{"formula": "ThTe2", "sg": "P4/nmm, No. 129", "xc": "r2SCAN+D4", "unit cell volume (6 atoms) [Å³]": 194.6}
{"formula": "SrNaSeCl", "sg": "R3m, No. 160", "xc": "DFT-LDA", "cell volume (hexagonal axes, 12 atoms) [Å³]": 311.1}
{"formula": "In2ScSe4", "sg": "R-3m, No. 166", "xc": "r2SCAN+D3(BJ)", "unit cell volume (hexagonal axes) [Å³]": 575.9, "number of formula units Z": 3}
{"formula": "PtU2C2", "sg": "I4/mmm, No. 139", "xc": "r2SCAN meta-GGA", "volume of the unit cell [Å³]": 158.7, "number of formula units Z": 2}
{"formula": "TiVSi", "sg": "R3m", "xc": "GGA-PBEsol", "conventional cell volume (hexagonal axes) [Å³]": 550.5, "number of formula units Z": 12, "volume per atom [Å³]": 15.29}
{"formula": "TiAl3N4", "sg": "P-43m", "xc": "rVV10", "volume of the conventional unit cell [Å³]": 90.20, "number of atoms in the cell": 8, "volume per atom [Å³]": 11.28}
{"formula": "α-MoCl3", "xc": "BEEF-vdW", "unit cell volume [Å³]": 390.7, "number of atoms in the cell": 16}
{"formula": "Al6NbMo", "sg": "C2/m, No. 12", "xc": "AM05", "volume of the unit cell (Z = 2) [Å³]": 243.5}
{"formula": "BaYCuPo3", "sg": "Cmcm", "xc": "r2SCAN+rVV10", "volume of the conventional unit cell [Å³]": 790.8, "number of atoms in the cell": 24}
{"formula": "beta-brass (ZnCu)", "sg": "Pm-3m, No. 221", "xc": "r2SCAN meta-GGA", "cell volume V (Z = 1) [Å³]": 25.01, "volume per atom [Å³]": 12.50}
{"formula": "NbMo", "sg": "Pm-3m", "xc": "PET-OMAD-S (machine-learned potential)", "unit-cell volume (2 atoms) [Å³]": 32.58, "volume per atom [Å³]": 16.29}
{"formula": "Na3SbS3", "sg": "R3m, No. 160", "xc": "GGA-PBE", "cell volume (hexagonal axes) [Å³]": 595.1, "number of atoms in the cell": 21}
{"formula": "AgMgAsO4", "sg": "Cmcm, No. 63", "xc": "GGA-PBEsol", "unit cell volume [Å³]": 334.9, "number of atoms in the cell": 28, "volume per atom [Å³]": 11.96}
{"formula": "PtNiRb2F6", "sg": "I4/mmm, No. 139", "xc": "r2SCAN+U", "unit cell volume (Z = 2) [Å³]": 325.0, "volume per atom [Å³]": 16.25}
{"formula": "hexagonal perovskite NiRbCl3", "xc": "r2SCAN+U", "unit-cell volume [Å³]": 251.3, "number of formula units Z": 2}
{"formula": "TeSe", "sg": "P3221", "xc": "PET-OMat-S+D3(BJ) (machine-learned potential)", "volume of the unit cell [Å³]": 169.4, "number of atoms in the cell": 6}
{"formula": "NiLi2O3", "sg": "C2/m, No. 12", "xc": "r2SCAN meta-GGA", "unit cell volume (24 atoms) [Å³]": 188.9}
{"formula": "wurtzite GaP", "sg": "P63mc, No. 186", "xc": "MACE-MPA-0 (machine-learned potential)", "cell volume V (Z = 2) [Å³]": 83.96}
{"formula": "Pb6C5Ge", "sg": "P3m1, No. 156", "xc": "rev-vdW-DF2", "cell volume V [Å³]": 250.9, "number of formula units Z": 1, "volume per atom [Å³]": 20.91}
{"formula": "Ir6MoV", "sg": "P-6m2, No. 187", "xc": "r2SCAN meta-GGA", "volume of the unit cell (Z = 1) [Å³]": 112.7}
{"formula": "Cr3ErB3C", "sg": "Cmcm, No. 63", "xc": "GGA-PBE", "unit cell volume (32 atoms) [Å³]": 320.3}
{"formula": "CuAgCo", "sg": "Imm2, No. 44", "xc": "SevenNet-0 (machine-learned potential)", "unit cell volume (6 atoms) [Å³]": 82.78, "volume per atom [Å³]": 13.80}
{"formula": "Zr4Se3S", "sg": "C2, No. 5", "xc": "GGA-PBEsol", "cell volume [Å³]": 301.7, "number of formula units Z": 2, "volume per atom [Å³]": 18.86}
{"formula": "Pd3CaO4", "sg": "Pm-3n, No. 223", "xc": "r2SCAN meta-GGA", "unit cell volume (16 atoms) [Å³]": 191.2}